Ag2CdSiSeS3 in Cm, no. 8 by HSE06 hybrid DFT → calculated least direct gap 2.04 eV
HfTiNb6 in Cmmm, no. 65 by r2SCAN meta-GGA → formation energy 0.07 eV/atom
Tl2NpCl6 in P21/c by r2SCAN+rVV10 → electron mass (at 19° from [101]) 11 m_e, electron mass (along b) 13 m_e, electron mass (at 16° from [10−1]) 15 m_e
YAg2CuF8 in P-1, no. 2 by r2SCAN meta-GGA → elastic constant (C44) 32.7 GPa, elastic constant (C55) 28.3 GPa, elastic constant (C66) 20.0 GPa, elastic constant (C14) -2.0 GPa, elastic constant (C15) -0.7 GPa, elastic constant (C16) -4.3 GPa
rock-salt europium monotelluride by HSE06 hybrid DFT → TO phonon at Γ 101 cm⁻¹ [measured: zone-centre TO phonon 111.7 cm⁻¹ (2 K, IR measurements)]
uranium diarsenide in P4/nmm, no. 129 by r2SCAN meta-GGA → electrons per atom (filled shells, U 6d) 2.7, electrons per atom (filled shells, U 5f) 2.9, band centre from the Fermi level (filled shells, U 5f) -0.87 eV, electrons per atom (filled shells, As 4s) 1.5, band centre from the Fermi level (filled shells, As 4s) -10.51 eV, electrons per atom (filled shells, As 4p) 3.3
RbCu2NiCl8 in P-3, no. 147 by r2SCAN+U+rVV10 → plasma frequency 1.27 eV, rms Fermi velocity 1.67 ×10⁵ m/s, resistivity times mean free path 56.9 ×10⁻¹⁶ Ω m², lowest plasma frequency 0.52 eV, highest plasma frequency 1.51 eV, resistivity times mean free path along best axis 41.8 ×10⁻¹⁶ Ω m²
CrRhIr2 in Ama2 by r2SCAN meta-GGA → mean Bader charge (Cr) 1.09 e, mean Bader charge (Rh) -0.20 e, mean Bader charge (Ir) -0.45 e
Li3NpV2S6 in C2/m, no. 12 by r2SCAN meta-GGA → band centre from the valence band top (filled shells, S 3p) -3.06 eV
ZnS (110) [F-43m]/CuAlSe2 (110) [I-42d] interface by r2SCAN+rVV10 with dielectric-dependent hybrid r2SCAN band edges (remark: this method missed its lab check) → conduction offset (film less substrate) 0.11 eV
Ac3PN5 in I4/mcm, no. 140 by r2SCAN meta-GGA → calculated band gap 0.00 eV
AlSb in P42/mnm, (100) surface, 15.0 Å film by HISS+SOC → surface electron affinity 4.67 eV [measured: AlSb (zincblende, F-43m): surface electron affinity 3.65 eV]
Y3B12Se2 in I4/mmm, no. 139 by r2SCAN meta-GGA → formation energy -0.64 eV/atom
(101)-oriented In2SnTe surface in P-4m2, no. 115 by r2SCAN meta-GGA (remark: perhaps lowered by a distortion) → surface energy 0.44 J/m2
Ni2Pt3O8 in C2/m by r2SCAN+U → elastic constant (C44) 80.4 GPa, elastic constant (C55) 61.9 GPa, elastic constant (C66) 37.4 GPa, elastic constant (C15) 25.4 GPa, elastic constant (C25) -2.8 GPa, elastic constant (C35) 20.7 GPa
SrIr3Sn2 in P6/mmm, no. 191 by r2SCAN meta-GGA → unscreened plasma energy of free electrons 5.01 eV, least unscreened plasma energy over polarisations 2.70 eV, lowest plasmon 4.46 eV, width of clear window above plasmon 0.00 eV, plasmonic quality −ε1/ε2 at 633 nm 0.20, sunlight absorbed by an opaque piece 38 %
Fe5Pb in P-3m1, no. 164, ferromagnetic by DFT (PBEsol) → volume 13.0 Å³/atom
Ca2PbCdCl8 in P2/m by r2SCAN+rVV10 → electron mass (along b) 1.2 m_e, electron mass (at 5° from [10−1]) 1.5 m_e, electron mass (at 7° from [101]) 3.4 m_e
Bi4Si3O12 in I-43d, interstitial Al by the study of a defect (r2SCAN, against HSE06's band edges) → defect's formation energy in mid-gap, under the growth that favours it 3.57 eV, interstitial's formation energy in mid-gap, from its element -1.18 eV
(130)-oriented Ca4GeSe5 surface in I4, no. 79, outermost layer Ca4GeSe5, subsurface Ca4GeSe5 by r2SCAN+rVV10 → surface energy 0.50 J/m2
CaCu2Si in P63/mmc, no. 194 by r2SCAN meta-GGA → shear modulus 43.9 GPa, Young's modulus 110 GPa, Poisson ratio 0.25, density 4.57 g/cm³, hydrostatic bulk modulus 69.8 GPa, universal anisotropy index 2.2
ScGaAlN3 in I4mm by TASK → hole mass (harmonic mean over directions) 0.387 m_e
Cs2TmNpSe4 in P2/m, no. 10 by r2SCAN+rVV10 → hole mass (along b) 0.30 m_e, hole mass (at 16° from [101]) 7.6 m_e, hole mass (at 6° from [10−1]) 25 m_e
Na6NiBr6Cl2 in Fm-3m, no. 225 by r2SCAN+U+rVV10 → electron density of states mass 5.0 m_e, effective density of conduction states at 300 K 2.8e+20 per cm³, distance to the next conduction band of its spin 0.01 eV, hole mass 2.8 m_e, hole density of states mass 3.4 m_e, effective density of valence states at 300 K 1.5e+20 per cm³
scandium tellurate in P321, no. 150, conduction-band electrons by HSE06 with spin–orbit coupling → Seebeck coefficient at 600 K (doping 1e+18 per cm³) -574 μV/K, Seebeck coefficient at 600 K (doping 1e+19 per cm³) -376 μV/K, Seebeck coefficient at 600 K (doping 1e+20 per cm³) -189 μV/K, Seebeck coefficient at 600 K (doping 1e+21 per cm³) -64 μV/K
wurtzite gallium mononitride in P63mc, no. 186, Al-vacancy pair (Al_Ga–v_N) by HSE06 hybrid DFT → binding energy (positive if they attract) (Al_Ga(0) + v_N(+3) → Al_Ga–v_N(+3)) -0.15 eV, binding energy (positive if they attract) (Al_Ga(0) + v_N(+1) → Al_Ga–v_N(+1)) -0.34 eV, binding energy (positive if they attract) (Al_Ga(0) + v_N(0) → Al_Ga–v_N(0)) -0.43 eV
SrPuBr4 in R-3m, no. 166 by r2SCAN+rVV10 → magnetic moment 1.00 μB/atom
Sc2Rh4Ag2B in I4/mmm, on the lattice of Sc2Rh4Cu2B by HSE06 hybrid DFT → calculated band gap 0.00 eV
Sc3Zn2Ga4 in C2/m, no. 12 by r2SCAN meta-GGA → colour CIELAB (L*) 75, colour CIELAB (a*) 1, colour CIELAB (b*) 2, colour CIELAB (C*) 2
Ag2SiTe3 in Imm2, no. 44 by r2SCAN meta-GGA → density 5.684 g/cm³, mean distance to the nearest neighbour 2.611 Å, lattice constant a 4.350 Å, lattice constant b 13.09 Å, lattice constant c 6.430 Å, mean distance from the Ag site to its 4 nearest neighbours 2.775 Å
HfTa2Si in Cmcm by r2SCAN meta-GGA → colour CIELAB (L*) 77, colour CIELAB (a*) 1, colour CIELAB (b*) 1, colour CIELAB (C*) 2
Ca4Bi2O (001) [I4/mmm]/Bi2Al4O9 (100) [Pbam] stack, fit 2 by r2SCAN+rVV10 → work of separation 0.973 J/m², shortest distance across 2.14 Å, interface dipole 1.40 eV